1. Fm-3m MgS(100) on I-42d CuAlS2(110): r2SCAN+rVV10 with HSE06 band edges valence band step from CuAlS2 to MgS -1.45 eV, conduction band step from CuAlS2 to MgS -0.747 eV
2. Pnma LaRhO3(110)/P63/mmc MoS2(0001): r2SCAN+rVV10 with HSE06 band edges valence band step from MoS2 to LaRhO3 0.02 eV, conduction band step from MoS2 to LaRhO3 0.72 eV
3. C2/c Bi2Se3O10(100)/Fm-3m MgS(100): r2SCAN+rVV10 with HSE06 band edges valence band step from MgS to Bi2Se3O10 -2.50 eV, conduction band step from MgS to Bi2Se3O10 -1.64 eV
4. P2/c ScTaO4(010)/R-3m Bi2Se3(0001): r2SCAN+rVV10 with HSE06 band edges valence band step from Bi2Se3 to ScTaO4 -2.37 eV
5. Fd-3m Gd2Sn2O7(110)/F-43m CdS(110): r2SCAN+rVV10 with HSE06 band edges (remark: 4f levels left out) valence band step from CdS to Gd2Sn2O7 -0.81 eV, conduction band step from CdS to Gd2Sn2O7 1.64 eV
6. Fm-3m RbF(100)/P41212 TeO2(100): r2SCAN+rVV10 with HSE06 band edges valence band step from TeO2 to RbF -1.17 eV, conduction band step from TeO2 to RbF 2.45 eV
7. F-43m YPtSb(110)/Pa-3 SrN2O6(110): r2SCAN+rVV10 with HSE06 band edges valence band step from SrN2O6 to YPtSb 5.26 eV, conduction band step from SrN2O6 to YPtSb 0.13 eV
8. P-3m1 ZrS2(0001)/R-3m Bi2GeTe4(0001): r2SCAN+rVV10 with HSE06 band edges valence band step from Bi2GeTe4 to ZrS2 -1.50 eV
9. R-3 La4Ti3O12(0001)/P63/mmc MoTe2(0001): r2SCAN+rVV10 with HSE06 band edges valence band step from MoTe2 to La4Ti3O12 -1.03 eV, conduction band step from MoTe2 to La4Ti3O12 2.25 eV
10. Pnma ThS2(001)/Pbcn AlTaO4(010): r2SCAN+rVV10 with HSE06 band edges valence band step from AlTaO4 to ThS2 2.75 eV, conduction band step from AlTaO4 to ThS2 -0.588 eV
11. R-3m NaN3(01-12)/Pnna BiTaO4(010): r2SCAN+rVV10 with HSE06 band edges valence band step from BiTaO4 to NaN3 0.40 eV, conduction band step from BiTaO4 to NaN3 1.43 eV
12. F-43m AlAs(110)/I-42d CuGaSe2(101), lattice match 2: r2SCAN+rVV10 with HSE06 band edges valence band step from CuGaSe2 to AlAs -0.345 eV, conduction band step from CuGaSe2 to AlAs 0.272 eV